First-principles data

| compound | method | energy from the start [eV] |
|---|---|---|
| SiO2: α-quartz with 1 N and 2 H added, and 1 O removed, structure 9be606 | PBEsol | 0.32 |
| Ru: the Ru(0001) surface with 1 F and 2 H added, structure 68a5b2 | r2SCAN | -3.56 |
| InSe: monolayer InSe with 2 O and 1 H added, and 1 In and 1 Se removed, structure 5daa6f | r2SCAN | -3.32 |
| Si: the Si(001) surface with 1 B, 2 P and 1 H added, structure db03c8 | r2SCAN | -1.88 |
| HfO2: monoclinic HfO2 with 4 O added, structure a5d235 | PBEsol | -0.43 |
| TiN: the TiN(001) surface with 2 O, 1 W and 3 H added, structure db5776 | r2SCAN | -9.75 |
| SiC: 4H-SiC with 3 Cl and 1 Si added, in charge state +2, structure 3f28f6 | PBEsol | -2.39 |
| In2O3: In2O3 with 1 N and 2 Sn added, and 2 In removed, in charge state +1, structure 1e3121 | PBEsol | 0.02 |